Calculated properties

Within DFT-r2SCAN, Ca2Pd2Sn [Fdd2] is found to have a mean Bader charge (Ca) of 1.39 e, a mean Bader charge (Pd) of -1.13 e and a mean Bader charge (Sn) of -0.52 e.